| Formula | Symmetry | System | Theory | Remark | Result | experiment |
|---|---|---|---|---|---|---|
| isoferroplatinum (FePt3) | - | -1.5% strain applied along the [110] axis | r2SCAN | not the ground state | volumetric mass density 18.19 g/cm³; mean NN distance 2.709 Å; shortest Fe nearest-neighbour distance 2.709 Å; maximum first-shell bond length around iron 2.753 Å; mean ε_trans 0.492 % | unstrained FePt3 (isoferroplatinum, Pm-3m): density 18.42 g/cm³ (calculated from X-ray cell) |
| NaAgCu2O4 | P-1 | - | r2SCAN+U | - | volumetric mass density 5.80 g/cm³; DOS(EF) 0.127 per eV per atom | - |
| amorphous 78.6Ta2O5-21.4SiO2 (mol%) | - | - | r2SCAN+rVV10 | a learned potential made the glass | gravimetric density 6.818 g/cm³; Young modulus 85.378 GPa; average number of nearest neighbors per cation 5.322; bond length (mean) 1.918 Å; ΔEf -3.011 eV/atom | - |
| YSb3S6 | P21/m | - | r2SCAN | - | volumetric mass density 4.33 g/cm³; energy relative to competing phases 52 meV atom⁻¹; cohesive energy of the solid 3.73 eV/atom | - |
| Co3In3P4 | Cmc21 | - | r2SCAN+rVV10 | - | volumetric mass density 6.52 g/cm³; energy relative to competing phases 172 meV atom⁻¹; cohesive energy of the solid 3.93 eV/atom; DOS(EF) 0.45 per eV per atom | - |
| Ba8Mn3Os4WO24 | R-3m, #166 | - | r2SCAN+U | - | volumetric mass density 7.73 g/cm³; energy relative to competing phases -1 meV atom⁻¹ | - |
| amorphous Ge23Si6Se71 | - | - | r2SCAN+rVV10 | a learned potential made the glass | specific mass 3.98 g/cm³ | - |
| NaBC | P63/mmc | - | r2SCAN | - | volumetric mass density 2.68 g/cm³; energy relative to competing phases 24 meV atom⁻¹; cohesive energy of the solid 5.08 eV/atom | - |